First-principles data

crystal, space group, system, theory, calculated bandgap [eV]
B2Fe4Nb, Cmmm, "(100)-oriented surface, 8.4-Å-thick slab", HSE12s, 0.00
CaBiO2I, Cmcm, -, LDA, 2.68